First-principles data

DFT-r2SCAN predicts that ZrScS<sub>3</sub> [No. 11] has a partial DOS of Sc 3d states at E<sub>F</sub> per eV and Sc atom of 0.78, a partial DOS of Zr 4d states at E<sub>F</sub> per eV and Zr atom of 1.59 and a partial DOS of S 3p states at E<sub>F</sub> per eV and S atom of 0.12. SevenNet-l3i5 (machine-learned potential) gives Cu<sub>2</sub>GeS<sub>2</sub>Te [No. 44] (uniaxial strain ∥ [010]: -2%) a lowest zone-centre optic mode frequency (negative when imaginary) of 63.18 cm⁻¹. r2SCAN+rVV10 gives 70.9La<sub>2</sub>O<sub>3</sub>·29.1HfO<sub>2</sub> glass (remark: a learned potential made the glass) a volumetric mass density of 6.83 g/cc. r2SCAN with HSE06 band edges gives La replacing Ca (La<sub>Ca</sub>) in scheelite-type ZnCaF<sub>4</sub> (Δμ at the growth limit of lowest defect ΔH<sub>f</sub>) (remark: further charges may be stable) an E<sub>form</sub> (E<sub>F</sub> at midgap) of -1.07 eV. DFT-r2SCAN gives Ga<sub>2</sub>Au<sub>7</sub>Sr<sub>2</sub> [No. 12] an unsigned quadrupole coupling constant (QCC) of Ga of 29.2 MHz and a highest ν<sub>NQR</sub>(Ga) of 15.0 MHz. DFT-r2SCAN gives MoTi<sub>4</sub>Ge<sub>3</sub> [No. 140] a Bader volume averaged over Ti sites of 11.3 Å³, a Bader volume averaged over Mo sites of 17.2 Å³ and a Bader volume averaged over Ge sites of 20.9 Å³. r2SCAN+rVV10 gives Ba6PtP2 [C2/m] a C46 of 3.9 GPa. MACE-MPA-0 (machine-learned potential) gives La2AuO2 [I4/mmm] (remark: without LO-TO splitting) a top zone-centre optical mode of 390 cm⁻¹. DFT-r2SCAN gives Ta<sub>2</sub>O<sub>5</sub> [No. 12] (temperature: 600 K) a lattice thermal conductivity κ<sub>L</sub> in the a direction of 3.4 W m-1 K-1, a lattice contribution to the b-axis thermal conductivity of 4.5 W m-1 K-1 and a lattice part of the thermal conductivity along c of 8.6 W m-1 K-1. r2SCAN+rVV10 gives Ag<sub>7</sub>KBr<sub>12</sub> [No. 204] a mean atomic volume of 26.7 Å³/atom. HSE06+SOC gives negative charge carriers (e⁻) in 3R-InAgO<sub>2</sub> a thermopower S with 1e+18 carriers/cm³ at 900 K of -496 μV/K, a thermopower S with 1e+19 carriers/cm³ at 900 K of -300 μV/K and a thermopower S with 1e+20 carriers/cm³ at 900 K of -127 μV/K. DFT-r2SCAN predicts that PdTi<sub>2</sub>Si<sub>2</sub> [No. 127] has a calculated band gap E<sub>g</sub> of 0.00 eV. r2SCAN+U gives MgNi2O3 [Immm] a √⟨u²⟩ per Cartesian component for Mg at 0 K of 0.047 angstrom, a √⟨u²⟩ per Cartesian component for Ni at 0 K of 0.037 angstrom and a √⟨u²⟩ per Cartesian component for O at 0 K of 0.051 angstrom. PET-MAD-S 1.6 (machine-learned potential) gives Au<sub>4</sub>AgSr [No. 187] a C<sub>44</sub> of 25.29 GPa, a maximum phonon frequency at Γ (simulation cell) of 174.5 cm⁻¹, a Poisson's ratio (Hill) of 0.365, a polycrystalline P-wave velocity of 3.154 km s⁻¹, a polycrystalline transverse sound velocity of 1.453 km s⁻¹ and a θ<sub>D</sub> from the mean sound velocity of 175.4 K. DFT-r2SCAN gives Bi<sub>2</sub>Pd<sub>5</sub>Sb<sub>2</sub> [No. 12] a mean atomic volume of 19.9 Å³/atom. r2SCAN shifted to the HSE06 gap gives Na<sub>2</sub>SeF<sub>6</sub> [No. 162] a threshold energy for direct absorption of 1 per micrometer of 5.70 eV, a calculated absorption edge offset above E<sub>g</sub> of 0.00 eV, a threshold energy for direct absorption of 10 per micrometer of 5.97 eV, a direct absorption coefficient at 589 nm of 0.00 per μm and a photovoltaic efficiency limit of a 0.5 μm film from direct optical transitions of 0.0 %.